Simulation summary

BEEF-vdW predicts that ordered Ta0.75Nb0.25FeCoGa (space group #215) (under an applied pressure of 4 GPa) has a calculated bandgap energy of 0.00 eV. r2SCAN meta-GGA gives a film of largely disordered Al3Pt on a-HfO2, with 4.5 O/nm² at the interface (remark: a learned potential made the glass; this method failed its lab check) an effective metal work function of 3.374 eV. r2SCAN meta-GGA gives the (010) surface plane of AlAs3BGa (space group #8) (thickness t = 5.6 Å) a surface energy σ of 0.84 J/m2. r2SCAN with HSE06 band edges predicts that a missing Ca atom (V_{Ca}) in CaO8TeZr2 (space group #65) (at the allowed chemical potentials that minimize its formation energy) (remark: further charges may be stable) has a formation energy E_f of the defect with charge +2 for a Fermi level at the top of the valence band of 2.79 eV, a formation energy E_f of the defect with charge 0 for a Fermi level at the top of the valence band of 4.22 eV, a formation energy E_f of the defect with charge -1 for a Fermi level at the top of the valence band of 5.15 eV and a formation energy E_f of the defect with charge -2 for a Fermi level at the top of the valence band of 6.54 eV. r2SCAN meta-GGA gives GaSiTe (space group #166) a calculated lowest direct bandgap of 1.35 eV. HSE06 hybrid DFT gives the (110) surface plane of NTiW (space group #109) (thickness t = 4.5 Å) a D(E) averaged from about 0.2 eV below to about 0.2 eV above EF of 0.567 states/eV per atom. r2SCAN meta-GGA predicts that AsHfSe (space group #71) has a reflectance at 450 nm of 42 %, a reflectance at 550 nm of 41 %, a reflectance at 633 nm of 42 % and a reflectance at 650 nm of 42 %. HSE06 hybrid DFT gives a defect pair of In substituting for Ga and a missing O atom (In_{Ga}–V_{O}) in monoclinic Ga2O3 a pairing energy (energy cost of separating the pair) for (In_{Ga}-V_{O})²⁺ formed from In_{Ga}⁰ + V_{O}²⁺ of -0.04 eV and a pairing energy (energy cost of separating the pair) for (In_{Ga}-V_{O})⁰ formed from In_{Ga}⁰ + V_{O}⁰ of 0.28 eV. r2SCAN meta-GGA predicts that AsPdTb (space group #62) has a nearest-neighbour Pd–As distance of 2.62 Å and a nearest-neighbour Tb–As distance of 2.92 Å. r2SCAN+SOC predicts that HfN4TiV (space group #36) has an atomic volume of 10.0 Å3/atom. r2SCAN+rVV10 gives P-3m1 Ag2F(01-11) on Cmce Ba2PdF6(100) a smallest cross-interface atomic separation of 2.28 Å and a potential step due to the interface dipole of -0.843 eV. rev-vdW-DF2 gives B3CMo4Ta2 (space group #38) a calculated bandgap energy of 0.00 eV. r2SCAN meta-GGA gives Bi3O7Ru (space group #20) a nearest-neighbour Ru–O distance of 1.92 Å and a nearest-neighbour Bi–O distance of 2.26 Å. r2SCAN meta-GGA gives Ge13Sc21Si (space group #67) (spin-restricted) an E_f of -0.90 eV atom⁻¹. r2SCAN meta-GGA predicts that Mg3Ag7Ga2 (space group I4/mmm) has a volume-normalised absorption cross-section of a small spherical particle in water over 400–700 nm of 18 μm²/μm³ and a volume-normalised absorption cross-section of a small spherical particle in water over 700–1350 nm of 2.7 μm²/μm³. r2SCAN meta-GGA predicts that As2NiY (space group #129) (remark: metallic, and in good metals electrons carry most of the heat) has a B/G of 2.21, a longitudinal sound velocity vL of 4.87 km/s, a shear-wave speed cs of 2.59 km/s, an average sound speed v_avg of 2.89 km/s, a Debye characteristic temperature of 327 K and a minimum lattice thermal conductivity of 0.81 W/m-K.